DFT results

| Compound | Space group | Theory | Magnetic moment [μB/formula unit] |
|---|---|---|---|
| 2H-WSeS | P63mc | r²SCAN | 0.00 |
| cesium cobalt arsenide Cs2CoAs2 | Amm2 | r2SCAN+rVV10 | 0.00 |
| orthorhombic bismuth orthotantalate | - | r²SCAN | 0.00 |
| Bi3(TeO6)(BO3) | P63 | HSE | 0.00 |
| BiSb(BO3)2 | Pc | r²SCAN | 0.00 |
| half-Heusler ScPtSb | F-43m | GGA-PBEsol | 0.00 |
| copper monofluoride (CuF) | I4/mmm | DFT-LDA | 0.00 |
| intermetallic Li4CuGa2 | R-3m | r²SCAN | 0.00 |
| lead telluride PbTe2 | P-3m1 | vdW-DF3-opt2 | 0.00 |
| Mg4CuO5 | I4/mmm | r2SCAN+D4 | 1.0 |
| GeWTe3 | P2/m | r2SCAN+rVV10 | 0.00 |
| CsBa3(CN2)(N3)F4 | P-421m | r2SCAN+rVV10 | 0.00 |
| half-Heusler titanium cobalt antimonide | F-43m | r2SCAN+rVV10 | 0.00 |
| intermetallic Mn3Fe9Co | P1 | r²SCAN | 28.66 |
| calcium lutetium copper sulfide CaLuCuS3 | Cmcm | HSEsol | 0.00 |
| hafnium molybdenum carbide HfMoC2 | R-3m | r²SCAN | 0.00 |